DFT results

## Sr2MnS3 (Pnma)
r2SCAN meta-GGA results
compression modulus: 51 GPa

## Ba4ZrSnO8 (Cmmm)
r2SCAN meta-GGA results
remark: doubtful: the cell and its end members may not have kept one structure
excess enthalpy over a mechanical mixture of I4/mmm Ba2ZrO4 and I4/mmm Ba2SnO4: -7.645 meV per atom

## ScIrAl2 (Cmcm)
r2SCAN meta-GGA results
real part of the relative permittivity at 633 nm: -2.8
imaginary part of the dielectric constant at a wavelength of 633 nm: 17

## monoclinic SrBiO3
r2SCAN meta-GGA results
net magnetic moment μ: 0.0 μB/atom

## Sr4CdHgAs4 (Cm)
HISS results
electron effective mass: 0.12 m_0

## YAG (Y3Al5O12) (Ia-3d), substitutional Ti on the Al site (Ti_Al), site 16a at 0 0 0, in the growth that favours it most
r2SCAN with HSE06 band edges results
E_form at the VBM (q = +1): -4.05 eV
E_form at the VBM (q = -1): 6.51 eV

## Ca2SSe (R-3m), -0.75% biaxial strain in the (0001) plane
PET-OMAD-S (machine-learned potential) results
mean κ_lat (T = 300 K): 9.751 W/m-K
in-plane (⊥ c) lattice thermal conductivity at room temperature: 9.501 W/m-K
κph ∥ c at room temperature: 10.25 W/m-K
mean phonon thermal conductivity κph at room temperature, excluding phonon-isotope scattering: 10.26 W/m-K

## C13H13BrCuN2O2 (P-1)
HSE06 hybrid DFT results
magnitude of the largest Cu magnetic moment within atomic spheres: 0.69 μ_B